PET-MAD-S 1.6 (machine-learned potential) gives Te in Pm-3m a cell volume of 32.46 Å³, a number of atoms in the cell of 1 and a volume per atom of 32.46 Å³.